First-principles data

We ran DFT-r2SCAN on triclinic Bi3AsO7 in P-1, no. 2 and found that its theoretical spin-orbit-corrected direct band-gap energy is 2.55 eV.
In experiments on CuSbS2 (Pnma), the smallest direct gap is 1.6 eV (300 K, optical absorption). We ran r²SCAN+rVV10 on CuSbS2 in C2/c and found that its theoretical spin-orbit-corrected direct band-gap energy is 1.31 eV.
When Ra4Ce3O10 in I4/mmm is calculated with DFT-r2SCAN, the theoretical spin-orbit-corrected direct band-gap energy is 2.35 eV.
When RbNa2BiF6 in R3 is calculated with DFT-r2SCAN, the theoretical spin-orbit-corrected direct band-gap energy is 4.84 eV.